With r²SCAN, we obtain for MgFeRh₁₄ [P4/mmm] a unit cell volume (Z = 1) of 220.3 Å³.